Computed values

Q: What does r2SCAN meta-GGA give for Ge3 Sc1 [Cmcm, No. 63]?
A: The reflectance (450 nm) is 60 %, the reflectance (550 nm) is 64 %, the reflectance (633 nm) is 68 % and the reflectance (650 nm) is 68 %.

Q: What does r2SCAN meta-GGA give for Ga1 Ni4 Si1 [Pmc21, No. 26]?
A: The reflectance (450 nm) is 46 %, the reflectance (550 nm) is 55 %, the reflectance (633 nm) is 60 % and the reflectance (650 nm) is 61 %.

Task: estimate the r2SCAN meta-GGA result for Ca1 Ir2 Zn9 [I41/amd, No. 141].
Answer: reflectance (450 nm) 59 %, reflectance (550 nm) 57 %, reflectance (633 nm) 62 % and reflectance (650 nm) 64 %

Q: What does r2SCAN meta-GGA give for BaZnSbF [P4/nmm]?
A: The reflectance (450 nm) is 47 %, the reflectance (550 nm) is 35 %, the reflectance (633 nm) is 32 % and the reflectance (650 nm) is 31 %.

Q: What does r2SCAN meta-GGA give for C1 Sc1 Sn1 Zr1 [P63mc, No. 186]?
A: The reflectance (450 nm) is 48 %, the reflectance (550 nm) is 52 %, the reflectance (633 nm) is 53 % and the reflectance (650 nm) is 52 %.

Task: estimate the r2SCAN meta-GGA result for Ga4 Pd1 Sr1 [Pmma, No. 51].
Answer: reflectance (450 nm) 66 %, reflectance (550 nm) 63 %, reflectance (633 nm) 62 % and reflectance (650 nm) 63 %

Task: estimate the r2SCAN meta-GGA result for In2 Li2 Mg2 Ni1 Rh1 [P-4m2, No. 115].
Answer: reflectance (450 nm) 44 %, reflectance (550 nm) 56 %, reflectance (633 nm) 64 % and reflectance (650 nm) 65 %

Task: estimate the r2SCAN meta-GGA result for Y2ZnB2 [Cmmm].
Answer: reflectance (450 nm) 42 %, reflectance (550 nm) 44 %, reflectance (633 nm) 40 % and reflectance (650 nm) 39 %